Computed values

PET-MAD-S 1.6+D3(BJ) (machine-learned potential) run on Al₂MoO₉Sr₃ [P-3m1] finished: bulk modulus B = 173 GPa
r2SCAN meta-GGA run on AlCaRh [Pnma] finished: average energy of a set of vacancies = 1.50 eV
r²SCAN+rVV10 run on DyIS(001) surface [Pmmn], I termination above Dy (remark: 4f levels left out) finished: cleavage energy Ecl = 12.4 meV/Å², mean of the two principal surface stresses (tension positive) = 0.1 N/m
HSE06 hybrid DFT run on AgAlTeS [Cc] finished: magnetic moment = 0.00 Bohr magnetons per atom
r²SCAN+rVV10 run on PRbS₄Zn [P2₁/m] finished: energy above hull (E_hull) = 64 meV atom⁻¹, atomization energy per atom = 3.42 eV/atom, mass density = 2.93 g/cm^3
r²SCAN+rVV10 run on Ag₂Cl₈RbRe [P-1] finished: Fermi-level density of states g(EF) in the presence of SOC = 0.25 per eV per atom
r2SCAN meta-GGA run on Ca₂GeO₄ [P2₁/c] finished: electronic band gap at the r2SCAN level without SOC = 4.48 eV
r²SCAN+rVV10 run on As₃Mg₂PSn₂ [C2], at T = 300 K finished: frequency below which phonons contribute 50% of κL = 36 1/cm, frequency below which phonons contribute 90% of κL = 85 1/cm
SCAN+rVV10 run on C₈Nb₃Si₅ [P3m1], ε_[1-100] = +2.4%, uniaxial finished: density of states N(E) averaged over approximately EF ± 0.4 eV = 0.313 states/eV per atom
HSE06 + spin-orbit coupling run on Mg2Sn3O8 [P63mc], electrons finished: Seebeck coefficient S at T = 600 K and doping concentration 1e+18 cm⁻³ = -434 uV/K, Seebeck coefficient S at T = 600 K and doping concentration 1e+19 cm⁻³ = -241 uV/K, Seebeck coefficient S at T = 600 K and doping concentration 1e+20 cm⁻³ = -84 uV/K
r2SCAN meta-GGA run on Na₂O₆PaPt [R-3] finished: magnetic moment = 0.00 Bohr magnetons per atom
r2SCAN meta-GGA run on LaNi₄Sn [Cmmm] finished: elastic stiffness constant C11 = 191 GPa, elastic stiffness constant C12 = 93.2 GPa, elastic stiffness constant C13 = 101 GPa, elastic stiffness constant C22 = 204 GPa, elastic stiffness constant C23 = 91.8 GPa, elastic stiffness constant C33 = 225 GPa